Computed values

According to r²SCAN+rVV10, the 121Sb nuclear gamma resonance (NGR) spectrum of Rb4PdSbCl12 [P4/mmm, no. 123] has a Sb isomer shift relative to InSb of -2.89 mm/s, a Sb quadrupole coupling constant of -0.48 mm/s, a Vzz at the Sb nucleus of 1.08 ×10²¹ V/m² and a η of the EFG at Sb of 0.00.

At the r2SCAN level, the 121Sb Mössbauer spectrum of MnNi9Sb2 [P4/mmm] shows a Sb isomer shift relative to InSb of 2.95 mm/s, a Sb quadrupole coupling constant of -1.10 mm/s, a Vzz at the Sb nucleus of 2.50 ×10²¹ V/m² and a η of the EFG at Sb of 0.00.

According to r2SCAN, the 121Sb nuclear gamma resonance (NGR) spectrum of Ag4SbTe [P4/mmm, no. 123] has a Sb isomer shift relative to InSb of 0.32 mm/s, a Sb quadrupole coupling constant of 3.45 mm/s, a Vzz at the Sb nucleus of -7.88 ×10²¹ V/m² and a η of the EFG at Sb of 0.00.

According to r2SCAN, the 121Sb nuclear gamma resonance (NGR) spectrum of YCuSbO [P4/nmm, no. 129] has a Sb isomer shift relative to InSb of 0.70 mm/s, a Sb quadrupole coupling constant of 9.05 mm/s, a Vzz at the Sb nucleus of -20.7 ×10²¹ V/m² and a η of the EFG at Sb of 0.00.